Task: estimate the r2SCAN shifted to the HSE06 gap result for Cu2GeS3 [Cmc21].
Answer: refractive index at 589 nm (along a) 3.47, refractive index at 589 nm (along b) 3.46 and refractive index at 589 nm (along c) 3.67